First-principles data

SiPtO4 in I41md / DFT (r2SCAN) / lowest zone-centre optic mode frequency (negative when imaginary) 123.6 1/cm
CoMnSnTi in F-43m, cubic / PET-OMat-S (machine-learned potential) / lowest zone-centre optic mode frequency (negative when imaginary) 218.4 1/cm
HfThCl8 in I-4m2 / DFT-PBEsol / lowest zone-centre optic mode frequency (negative when imaginary) 31.13 1/cm
beta-SeO2 in Pmc21, +1.6% biaxial strain in the (001) plane / rVV10 / lowest zone-centre optic mode frequency (negative when imaginary) 19.79 1/cm
MgSe in R3m / DFT-PBEsol / lowest zone-centre optic mode frequency (negative when imaginary) 47.47 1/cm / mean electronic dielectric constant ε_∞ 4.757 / static refractive index n(0) averaged over directions 2.181 / birefringence (n_e − n_o) 0.020 [observed: MgSe (phase not stated): refractive index 2.42 (at 589 nm); MgSe (rock-salt, Fm-3m): electronic permittivity 5.95]
Hg3Se2Te in Pmm2, orthorhombic / PET-OMat-S (machine-learned potential) / lowest zone-centre optic mode frequency (negative when imaginary) 17.46 1/cm
ordered Mg0.4Cd0.6Se in R-3m, rhombohedral, +5.4% [1-100]/[11-20] shear strain / PET-OMAD-S (machine-learned potential) / lowest zone-centre optic mode frequency (negative when imaginary) 38.79 1/cm
ordered K0.6Li0.4I in Imm2, orthorhombic / MACE-MPA-0 (machine-learned potential) / lowest zone-centre optic mode frequency (negative when imaginary) 27.73 1/cm
calcium thioaluminate in R-3m, rhombohedral, +4.5% [1-100]/[0001] shear strain / HSE06+D3 / lowest zone-centre optic mode frequency (negative when imaginary) 51.08 1/cm
moganite (SiO2) in C2/c, +1.5% biaxial strain in the (010) plane / DFT-PBEsol / lowest zone-centre optic mode frequency (negative when imaginary) 50.74 1/cm / mean electronic dielectric constant ε_∞ 2.415 / static refractive index n(0) averaged over directions 1.554 [observed: unstrained SiO2 (amorphous): electronic permittivity 2.13 (293 K, square of refractive index); unstrained SiO2 (amorphous, fused silica): refractive index 1.45 (visible)]
AsCuS2Sc2 in I-4m2, tetragonal / DFT-PBEsol / lowest zone-centre optic mode frequency (negative when imaginary) 23.40 1/cm
AsGa2In3Sb4 in R3m, rhombohedral, -2.25% uniaxial deformation along [0001] / SOGGA / lowest zone-centre optic mode frequency (negative when imaginary) 25.04 1/cm